r2SCAN+U predicts that Ag2B2MnO6 in R-3, rhombohedral has a unit cell volume (hexagonal axes, 33 atoms) of 347.2 Å³.

r2SCANh predicts that Ca3MoO6 in R-3, rhombohedral has a cell volume V (hexagonal axes, 60 atoms) of 823.2 Å³.

r2SCAN predicts that Sc3In in Pm-3m has a unit-cell volume (4 atoms) of 92.64 Å³.

r2SCAN gives KNiSe2 in R-3m, rhombohedral a conventional cell volume (hexagonal axes, Z = 3) of 267.8 Å³ and a volume per atom of 22.32 Å³.

r2SCAN+D3(BJ)-ATM gives Sr2PdPtBi2 in Pc a unit cell volume of 339.2 Å³ and a number of formula units Z of 2.

r2SCAN predicts that yttrium tungstate (Y2W3O12) in P-1, triclinic has a conventional cell volume (34 atoms) of 460.4 Å³.

PBE gives La2Tl in P6_3/mmc, hexagonal a unit cell volume of 198.4 Å³ and a number of formula units Z of 2.

HSE06 predicts that tetragonal CsAuBr3 perovskite in I4/mmm has a unit-cell volume of 738.2 Å³ and a number of atoms in the cell of 20.